SrMg4Al (Pmma) by r²SCAN => field gradient Vzz (Sr) 3.23 ×10²¹ V/m², field gradient's asymmetry (Sr) 0.35, quadrupole coupling size (Sr) 23.8 MHz, highest NQR line (Sr) 3.93 MHz, field gradient Vzz (Al) -1.15 ×10²¹ V/m², field gradient's asymmetry (Al) 0.01
Ta4Ni2N (Fd-3m) by the Boltzmann equation for a metal (on r²SCAN's electron-phonon coupling, with PBEsol's spin-orbit correction) => mean free path of electrons at 300 K in r2SCAN, with any correction for spin-orbit coupling 2.3 nm, phonon-limited resistivity at 300 K in r2SCAN, with any correction for spin-orbit coupling 126.84 μΩ cm, resistivity at 300 K of a square wire 8 nm wide in r2SCAN, with any correction for spin-orbit coupling 151.0 μΩ cm, Drude lifetime of the electrons at 300 K 9.3 fs, ratio of the highest to the lowest resistivity by direction in r2SCAN, with any correction for spin-orbit coupling 1.00, phonon-limited resistivity at 300 K along the best direction in r2SCAN, with any correction for spin-orbit coupling 126.84 μΩ cm
HgMoN2 (P63mc) by r²SCANh => volume 12 Å³/atom
Ba6Si2I3Cl (C2/m) by r²SCAN+rVV10 => electrons per atom (filled shells, Ba 5p) 6.0, band centre from the Fermi level (filled shells, Ba 5p) -14.11 eV, electrons per atom (filled shells, Si 3p) 4.4, band centre from the Fermi level (filled shells, Si 3p) -0.51 eV, electrons per atom (filled shells, I 5p) 5.7, band centre from the Fermi level (filled shells, I 5p) -4.74 eV
Y3Rh2PtIn3 (P-62m) by r²SCAN => quadrupole coupling size (In) 51.4 MHz, highest NQR line (In) 8.51 MHz
W3Mo3Al2C4 (P3m1) by GGA-PBEsol => lowest optical phonon at the zone centre (negative if imaginary) 39.70 cm⁻¹
Ca5Zn2Al (I4/mcm) by r²SCAN => bulk modulus 31 GPa
Tl2TcCl6 (P-3m1) by r²SCAN+rVV10 => formation energy -1.2 eV/atom
Sc2ZrAl6 (P6/mmm), neutral antisite Al on the Sc sublattice (Al_Sc), 54-atom host supercell, chemical potentials taken from the elemental phases by r²SCAN => formation energy 2.0 eV
In3Al3P5Sb (P3m1) by DFT-LDA => calculated band gap 0.0 eV
IrRhZnAl (F-43m) by HSE => density of states within about 0.2 eV of the Fermi level 0.190 states/eV per atom, mean Fermi velocity 12.05 10⁵ m/s, shear modulus (Hill average) 118.5 GPa, Young's modulus (Hill average) 302.3 GPa, elastic constant C11 370.0 GPa, elastic constant C12 152.0 GPa
C11H13NO (P21) by r²SCAN+rVV10 => quadrupole coupling size (N) 4.03 MHz, highest NQR line (N) 3.19 MHz
chalcopyrite BeSiAs2 (I-42d), holes by HSE06+SOC => Seebeck coefficient at 600 K (doping 1e+18 per cm³) 560 μV/K, Seebeck coefficient at 600 K (doping 1e+19 per cm³) 364 μV/K, Seebeck coefficient at 600 K (doping 1e+20 per cm³) 188 μV/K, Seebeck coefficient at 600 K (doping 1e+21 per cm³) 72 μV/K
C8H8Br2Pt (P2_1/c) by r²SCAN+rVV10 => energy above hull 185 meV/atom, cohesive energy 4.71 eV/atom, density 3.43 g/cm³, formation energy with spin-orbit coupling 0.006 eV/atom
Ag2SeO4 (silver(I) selenate) (Fddd) by HSE => calculated band gap 2.2 eV
Ba3Lu2O5F2 (I4/mmm) by r²SCAN+SOC => valence spin splitting 0.00 meV, valence spin splitting coefficient α 0.00 eV Å, conduction spin splitting 0.00 meV, conduction spin splitting coefficient α 0.00 eV Å
Y4Zr3O12 (P-1), Cl substituting for O (Cl_O), 2i, frac. coords. 0.41 0.58 0.18, growth conditions minimizing the defect's E_form by r²SCAN with HSE06 band edges => formation energy with Fermi level at valence band top (charge +1) -1.97 eV, formation energy with Fermi level at valence band top (charge 0) 2.88 eV
Rh2PtZn (C2/m) by HSE => calculated band gap 0.0 eV
LuTiO3 perovskite by HSE => electronic permittivity 4.80, refractive index 2.19, birefringence 0.084, reflectance below the gap 0.139, electronic polarisability 7.53 Å³ per formula unit
Sr3O2(SO4) (P-1) by r²SCAN => density 4.42 g/cm³, energy above competing phases 47 meV/atom, cohesive energy 5.14 eV/atom
W8Hg (I4/mmm), ε_[001] = +1.2%, uniaxial by r²SCAN => density of states within about 0.2 eV of the Fermi level 0.696 states/eV per atom, energy relative to the unstrained cell 2.343 meV/atom, uniaxial stress, positive in tension 3.814 GPa
RhO(SO4) (C2/c) by r²SCAN => hydrostatic bulk modulus 77.2 GPa
SrLaSi2 (Cmcm) by r²SCAN => formation energy -0.7 eV/atom
Cs2WSe4 (Pnma) by r²SCAN and r²SCAN+rVV10 => highest polar longitudinal frequency 328 cm-1